DFT results

With PBEsol+SOC, we obtain for SnTi (P6/mmm) a magnetization M of 0.1 μB/atom. Calculations on Al<sub>5</sub>IrMg (P4/mmm) with DFT (r2SCAN) yield an optical reflectivity R at 450 nm of 68 %, an optical reflectivity R at 550 nm of 69 %, an optical reflectivity R at 633 nm of 67 % and an optical reflectivity R at 650 nm of 66 %. Calculations on AlIn<sub>2</sub>Sb<sub>3</sub> (Cm) with DFT (r2SCAN) yield an a-axis length of 7.867 Å, a lattice constant b of 13.62 Å and a c-axis lattice parameter of 4.539 Å. With GLLB-SC, we obtain for C<sub>6</sub>Si<sub>5</sub>Sn (P3m1) an orientationally averaged effective hole mass (harmonic average) of 0.631 m0. Calculations on La<sub>3</sub>OSn (C2/m) with r2SCAN+rVV10 yield an orbital-resolved DOS at E<sub>F</sub> for La 5d (eV⁻¹ per La atom) of 0.74, an orbital-resolved DOS at E<sub>F</sub> for La 4f (eV⁻¹ per La atom) of 0.090, an orbital-resolved DOS at E<sub>F</sub> for Sn 5s (eV⁻¹ per Sn atom) of 0.006, an orbital-resolved DOS at E<sub>F</sub> for Sn 5p (eV⁻¹ per Sn atom) of 0.19 and an orbital-resolved DOS at E<sub>F</sub> for O 2p (eV⁻¹ per O atom) of 0.036. With DFT (r2SCAN), we obtain for Ni<sub>2</sub>RhSr (R-3m) a ρλ figure of merit along the worst transport axis of 101 ×10⁻¹⁶ Ω m² and a degree of transport spin polarisation of 55 %. Calculations on As<sub>2</sub>Eu<sub>3</sub>S<sub>8</sub> (R-3c) with r2SCAN+rVV10 yield a 3p orbital population per S atom (occupied states) of 4.5 and a S 3p-band center vs. VBM (occupied states) of -3.85 eV. Calculations on Cl<sub>2</sub>F<sub>2</sub>K<sub>2</sub>Pb (I4/mmm) with r2SCAN+rVV10 shifted to the HSE06 gap yield a direct absorption edge (α = 1 μm⁻¹) of 4.37 eV, a computed blueshift of the absorption onset from the bandgap of 0.00 eV, a direct absorption edge (α = 10 μm⁻¹) of 4.82 eV, an α<sub>direct</sub> at λ = 589 nm of 0.00 per μm and an ideal solar cell efficiency for a 0.5 μm thick absorber with direct absorption only of 0.0 %. With PET-MAD-S 1.6+D3(BJ) (machine-learned potential), we obtain for BrF<sub>3</sub>PdRb<sub>2</sub> (Amm2) (remark: doubtful: it relaxed to a cell whose proportions differ from the given one's by over 8%) an average volume per atom of 22 Å3/atom. Calculations on tetragonal YNbO4 (I41/a) (+1.5% uniaxial strain along [001], other dimensions held) with DFT (PBEsol) yield a static dielectric constant κ of 20. With r2SCAN+D3(BJ), we obtain for GaAlTeSSe (P1) an orientationally averaged effective hole mass (harmonic average) of 0.804 m0. With HSE06 + SOC, we obtain for the Ga<sub>0.375</sub>In<sub>0.625</sub>As–Al<sub>0.9375</sub>In<sub>0.0625</sub>As heterointerface, pseudomorphic on InP(110) a conduction band offset of Al0.9375In0.0625As with respect to Ga0.375In0.625As of 0.830 eV, a valence band offset of Ga0.375In0.625As with respect to Al0.9375In0.0625As of 0.415 eV, a computed band gap E<sub>g</sub> of Ga0.375In0.625As of 0.553 eV and a computed band gap E<sub>g</sub> of Al0.9375In0.0625As of 1.80 eV.